First-principles data

According to r2SCAN, ErMn₄Al₈ in I4/mmm has an Er 5d contribution to N(E_F) in states per eV per Er atom of 0.27, a Mn 3d contribution to N(E_F) in states per eV per Mn atom of 0.49 and an Al 3p contribution to N(E_F) in states per eV per Al atom of 0.12. At the LDA level, CuMn2InS4 in I-42m shows a m_e* of 0.29 m0.